1. Ba-Cu-Al compound Ba₄Cu₃Al (Pmm2): r2SCAN aluminum electric field gradient (Vzz) -1.79 ×10²¹ V/m², asymmetry parameter η of the Al EFG tensor 0.50, abs(CQ) for Al 6.34 MHz, highest ν_NQR(Al) 1.82 MHz
2. C₂₀H₂₀S₂ (P1̄): r2SCAN+rVV10 sulfur electric field gradient (Vzz) 18.5 ×10²¹ V/m², asymmetry parameter η of the S EFG tensor 0.94, abs(CQ) for S 31.0 MHz, highest ν_NQR(S) 17.6 MHz
3. ZrMn₅P₃ (zirconium manganese phosphide) (P2₁/m): r2SCAN zirconium electric field gradient (Vzz) -2.67 ×10²¹ V/m², asymmetry parameter η of the Zr EFG tensor 0.10, abs(CQ) for Zr 11.4 MHz, highest ν_NQR(Zr) 3.41 MHz
4. Er-Ga compound Er₅Ga₃ (P6₃/mcm): r2SCAN gallium electric field gradient (Vzz) 6.74 ×10²¹ V/m², asymmetry parameter η of the Ga EFG tensor 0.25, abs(CQ) for Ga 27.9 MHz, highest ν_NQR(Ga) 14.1 MHz